DFT results

Crystal, Space group, System, Theory, Remark, Result
BaVF6, R-3m, "(11-20) surface, 3.7 Å film", HISS, -, largest spin moment on one atom 0.838 μB
scheelite-type barium tungsten oxide, No. 88, mobile holes (h⁺), HSE06 + SOC, -, highest power factor over relaxation time (300 K) 16 ×10¹⁰ W/(m K² s); highest power factor over relaxation time (600 K) 21 ×10¹⁰ W/(m K² s); highest power factor over relaxation time (900 K) 21 ×10¹⁰ W/(m K² s)
Os1 Sn1, No. 198, (110)-oriented surface, r²SCAN, may be polar, surface energy 1.19 J/m²
B3 Cd2 Ti2, No. 166, -, r2SCAN+rVV10, -, bulk modulus 144 GPa
C13H22O, No. 4, -, HSE, -, calculated band gap 5.34 eV
S2 Zn1 Zr6, No. 58, -, r²SCAN, -, volume 19.5 Å³ per atom
ZrTi2Rh4As4, Pm, -, r²SCAN, -, mean Bader basin volume (Zr) 13.4 Å³; mean Bader basin volume (Ti) 10.5 Å³; mean Bader basin volume (Rh) 18.0 Å³; mean Bader basin volume (As) 18.9 Å³
AlB2P2As, Imm2, -, HSE, -, lattice constant a 3.413 Å; lattice constant b 3.437 Å; lattice constant c 15.22 Å; density 3.450 g/cm³; mean distance to the nearest neighbour 2.079 Å; shortest distance from B to its first shell of neighbours 2.021 Å
"AlAs1−xPx (x = 0.125)/InxAl1−xAs (x = 0.0625) interface, strained to GaAs (001)", -, -, HSE06 + SOC, -, electron barrier from the first layer into the second 0.066 eV; hole barrier from the first layer into the second -0.116 eV; calculated first layer's gap 1.974 eV; calculated second layer's gap 1.923 eV
C12H10CoKN10, No. 15, -, r2SCAN+rVV10, -, energy above hull 200 meV/atom; cohesive energy 5.00 eV/atom; density 1.64 g/cm³
Al1 Br3 Cs2 F3 Na1, No. 42, -, PET-MAD-S 1.6 (machine-learned potential), -, volume 27.3 Å³ per atom
Cu1 La2 P4 Rh3, No. 115, -, r²SCAN, -, resistivity times mean free path along worst axis 53.4 ×10⁻¹⁶ Ω m²
Co1 Ni2, No. 139, -, r²SCAN, -, magnetisation 1.20 T; spin polarisation at Fermi level -64 %
Bi30 Ca1 S8 Se40 Tc1, No. 1, -, r2SCAN+rVV10, -, density 6.92 g/cm³; energy above competing phases 105 meV/atom; cohesive energy 3.12 eV/atom
Ca2 Hf1 O6 Ti1, No. 87, at a pressure of 3 GPa, evGW0@PBEsol, -, calculated smallest direct gap 5.405 eV
Bi1 O4 Ru1, No. 15, -, r²SCAN, -, shear modulus 63.4 GPa; Young's modulus 158 GPa; Poisson ratio 0.25; density 8.35 g/cm³; hydrostatic bulk modulus 90.5 GPa; universal anisotropy index 2.4